Calculated properties

* tetragonal Hf-Cu-Pb compound Hf8Cu5Pb2 (No. 123): DFT-r2SCAN bulk modulus K 94 GPa
* Fe2Ni7 (P-62m): PET-OMat-S (machine-learned potential) bulk modulus K 193 GPa
* SCl2 (P212121): r²SCAN+rVV10 bulk modulus K 12 GPa
* orthorhombic ScZr5CuTe2 (scandium zirconium copper telluride) (No. 38): r²SCAN+rVV10 bulk modulus K 112 GPa
* Sr2CoFeO6 (I4/mmm): r²SCAN+U bulk modulus K 142 GPa
* orthorhombic CdAlBiTe (cadmium aluminum bismuth telluride) (No. 29): r²SCAN+rVV10 bulk modulus K 43 GPa
* tetragonal Ti-Tc-Al compound Ti3Tc2Al (No. 123): DFT-r2SCAN bulk modulus K 168 GPa
* orthorhombic La-Ni-Zn-Ga compound LaNiZnGa2 (No. 44): DFT-r2SCAN bulk modulus K 90 GPa
* tetragonal Ta2MoO6 (tantalum molybdenum oxide) (No. 136): DFT-r2SCAN bulk modulus K 236 GPa
* Zr3CAs (Cmcm): DFT-r2SCAN bulk modulus K 158 GPa
* tetragonal Sr-Mg-Cu compound SrMg2Cu2 (No. 139): DFT-HSE06 bulk modulus K 41 GPa
* CaLa2CBi (P4/mmm): DFT-PBEsol bulk modulus K 61 GPa
* orthorhombic K2ZnO2 (potassium zinc oxide) (No. 72): DFT-r2SCAN bulk modulus K 52 GPa
* D03 Mg3Y: PET-OMAD-S (machine-learned potential) bulk modulus K 39 GPa
* cubic Y-Ru-Zn compound YRuZn4 (No. 216): DFT-r2SCAN bulk modulus K 122 GPa
* trigonal CaMnSbO6 (No. 163): r²SCAN+U bulk modulus K 111 GPa